Simulation summary

According to the RPA on a second structure type (on r2SCAN's orbitals), IrSn2 (Fm-3m) has a random phase approximation (RPA) energy difference, rutile type minus this structure of 123 meV atom⁻¹ and an unsigned energy difference vs. the rutile (C4) structure type within the RPA of 123 meV atom⁻¹.